Calculated properties

At the r2SCAN+U+rVV10 level, tetragonal K$_{2}$WOCl$_{5}$ in #107 shows a largest on-site spin moment (sphere-integrated) of 0.33 Bohr magnetons. At the r²SCAN level, tetragonal U$_{2}$Ir$_{2}$In in #127 shows a largest on-site spin moment (sphere-integrated) of 1.78 Bohr magnetons and an energy difference E$_{non}$-AM − E$_{AM}$ between the most stable non-altermagnetic and altermagnetic orders of -43 meV per magnetic atom. According to r2SCAN+U, triclinic Ba$_{4}$YFe$_{3}$O$_{12}$ in #2 has a largest on-site spin moment (sphere-integrated) of 3.17 Bohr magnetons. According to r2SCAN+U, tetragonal CoGaAlO$_{4}$ in #91 has a largest on-site spin moment (sphere-integrated) of 2.51 Bohr magnetons, a splitting between spin-up and spin-down bands averaged over the top 1 eV of filled states of 0.007 eV, an average spin splitting in the lowest 1 eV of unoccupied states of 0.003 eV and an energy difference E$_{non}$-AM − E$_{AM}$ between the most stable non-altermagnetic and altermagnetic orders of 0.0 meV per magnetic atom. According to r²SCAN, tetragonal CrRuZn in #107 has a largest on-site spin moment (sphere-integrated) of 2.61 Bohr magnetons. According to r²SCAN, monoclinic CaZn$_{2}$IrO$_{6}$ in #15 has a largest on-site spin moment (sphere-integrated) of 1.04 Bohr magnetons. According to r2SCAN+U, BaBiCoO4 in P-1 has a largest on-site spin moment (sphere-integrated) of 2.73 Bohr magnetons. According to r²SCAN, orthorhombic Mn$_{3}$Fe in #65 has a largest on-site spin moment (sphere-integrated) of 3.50 Bohr magnetons. According to r²SCAN, CuFeIrS4 in Imma has a largest on-site spin moment (sphere-integrated) of 1.98 Bohr magnetons and an energy difference E$_{non}$-AM − E$_{AM}$ between the most stable non-altermagnetic and altermagnetic orders of -6.3 meV per magnetic atom. At the r²SCAN level, tetragonal CaAgF$_{4}$ in #88 shows a largest on-site spin moment (sphere-integrated) of 0.56 Bohr magnetons. According to r2SCAN+U+rVV10, monoclinic Fe$_{2}$O(CO$_{3}$)$_{2}$ in #15 has a largest on-site spin moment (sphere-integrated) of 3.68 Bohr magnetons and an energy difference E$_{non}$-AM − E$_{AM}$ between the most stable non-altermagnetic and altermagnetic orders of -5.2 meV per magnetic atom. At the r2SCAN+U+rVV10 level, triclinic Tl$_{2}$PbVCl$_{6}$ in #2 shows a largest on-site spin moment (sphere-integrated) of 2.48 Bohr magnetons. According to r²SCAN, monoclinic Mn$_{2}$Pd$_{8}$In in #12 has a largest on-site spin moment (sphere-integrated) of 4.15 Bohr magnetons. At the r²SCAN level, monoclinic Y$_{2}$Ti$_{4}$Co$_{3}$N$_{3}$ in #15 shows a largest on-site spin moment (sphere-integrated) of 1.46 Bohr magnetons and an energy difference E$_{non}$-AM − E$_{AM}$ between the most stable non-altermagnetic and altermagnetic orders of -23 meV per magnetic atom. According to r2SCAN+rVV10, tetragonal Ba$_{2}$MnTe$_{2}$F$_{2}$ in #115 has a largest on-site spin moment (sphere-integrated) of 4.30 Bohr magnetons. According to r2SCAN+rVV10, monoclinic Na$_{3}$Mn$_{4}$Te$_{6}$ in #12 has a largest on-site spin moment (sphere-integrated) of 4.20 Bohr magnetons and an energy difference E$_{non}$-AM − E$_{AM}$ between the most stable non-altermagnetic and altermagnetic orders of -68 meV per magnetic atom.